DFT results

Crystal & Symmetry & Functional & Result \\
\hline
cesium calcium magnesium chloride Cs$_3$CaMg$_2$Cl$_9$ & P$\bar{3}$m1, #164 & r2SCAN+rVV10 & electron effective mass for density of states calculations 0.42 m₀; CB effective density of states at 300 K 6.8e+18 cm⁻³; spacing of the two lowest CBs 0.57 eV; hole effective mass m$_p$* 2.1 m₀; m$_{dh}$* 7.9 m₀; effective density of states for holes at T = 300 K 5.5e+20 cm⁻³ \\
Ac1 Br1 N2 Pu1 & P2$_1$/m, #11 & r²SCAN & electron effective mass for density of states calculations 11 m₀; CB effective density of states at 300 K 9.7e+20 cm⁻³; E(next same-spin CB) − E(lowest CB) 0.02 eV; hole effective mass m$_p$* 5.5 m₀; m$_{dh}$* 7.6 m₀; effective density of states for holes at T = 300 K 5.3e+20 cm⁻³ \\
TlGdS2 & P63/mmc & r2SCAN+rVV10 & electron effective mass for density of states calculations 0.92 m₀; CB effective density of states at 300 K 2.2e+19 cm⁻³; E(next same-spin CB) − E(lowest CB) 0.19 eV; hole effective mass m$_p$* 0.42 m₀; m$_{dh}$* 0.45 m₀; effective density of states for holes at T = 300 K 7.7e+18 cm⁻³ \\
CaCoTeO6 & C2 & r2SCAN+U & electron effective mass for density of states calculations 16 m₀; CB effective density of states at 300 K 1.5e+21 cm⁻³; E(next same-spin CB) − E(lowest CB) 0.56 eV; energy distance to the bottom of the conduction band of opposite spin 0.25 eV; hole effective mass m$_p$* 3.3 m₀; m$_{dh}$* 3.3 m₀ \\
sodium rhenium chloride Na$_3$ReCl$_7$ & Cm, #8 & r2SCAN+rVV10 & electron effective mass for density of states calculations 16 m₀; CB effective density of states at 300 K 1.6e+21 cm⁻³; E(next same-spin CB) − E(lowest CB) 0.00 eV; m$_{dh}$* 19 m₀; effective density of states for holes at T = 300 K 2e+21 cm⁻³; energy separation to the next valence band of the same spin 0.08 eV \\
C6H15N3O10P2 & P21 & r2SCAN+rVV10 & electron effective mass for density of states calculations 13 m₀; CB effective density of states at 300 K 1.2e+21 cm⁻³; spacing of the two lowest CBs 0.00 eV; hole effective mass m$_p$* 12 m₀; m$_{dh}$* 8.0 m₀; effective density of states for holes at T = 300 K 5.7e+20 cm⁻³ \\
ScMoO4Cl & P4/nmm & r²SCAN & electron effective mass for density of states calculations 1.6 m₀; CB effective density of states at 300 K 5.2e+19 cm⁻³; spacing of the two lowest CBs 0.76 eV; hole effective mass m$_p$* 2.7 m₀; m$_{dh}$* 5.7 m₀; effective density of states for holes at T = 300 K 3.4e+20 cm⁻³ \\
La3O4Br & Cmcm & r²SCAN & electron effective mass for density of states calculations 1.0 m₀; CB effective density of states at 300 K 2.7e+19 cm⁻³; spacing of the two lowest CBs 0.21 eV; hole effective mass m$_p$* 4.5 m₀; m$_{dh}$* 5.7 m₀; effective density of states for holes at T = 300 K 3.4e+20 cm⁻³ \\
C$_9$H$_6$N$_2$O$_3$ & P2$_1$/c, #14 & r2SCAN+rVV10 & electron effective mass for density of states calculations 11 m₀; CB effective density of states at 300 K 9e+20 cm⁻³; spacing of the two lowest CBs 0.00 eV; hole effective mass m$_p$* 9.3 m₀; m$_{dh}$* 9.5 m₀; effective density of states for holes at T = 300 K 7.3e+20 cm⁻³ \\
Ga2VBr8 & C2/m & r2SCAN+U+rVV10 & electron effective mass for density of states calculations 0.55 m₀; CB effective density of states at 300 K 1e+19 cm⁻³; E(next same-spin CB) − E(lowest CB) 0.60 eV; hole effective mass m$_p$* 47 m₀; m$_{dh}$* 11 m₀; effective density of states for holes at T = 300 K 9.7e+20 cm⁻³ \\
barium plutonium sulfide Ba$_4$PuS$_6$ & R$\bar{3}$c, #167 & r2SCAN+rVV10 & electron effective mass for density of states calculations 19 m₀; CB effective density of states at 300 K 2.1e+21 cm⁻³; E(next same-spin CB) − E(lowest CB) 0.25 eV; hole effective mass m$_p$* 6.7 m₀; m$_{dh}$* 4.1 m₀; effective density of states for holes at T = 300 K 2.1e+20 cm⁻³ \\
potassium copper selenide KCuSe & Cmcm, #63 & r2SCAN+rVV10 & electron effective mass for density of states calculations 0.69 m₀; CB effective density of states at 300 K 1.4e+19 cm⁻³; spacing of the two lowest CBs 0.15 eV; hole effective mass m$_p$* 0.61 m₀; m$_{dh}$* 2.0 m₀; effective density of states for holes at T = 300 K 7.3e+19 cm⁻³ \\